Calculated properties

Calculations on FeIr (space group Pm-3m) with r²SCAN yield a volumetric mass density of 15.41 g/cm3, a formation energy with respect to competing phases of -56 meV/atom, a cohesive energy (E_coh) of 6.09 eV atom⁻¹ and an electronic DOS g(EF) of 0.24 per eV per atom.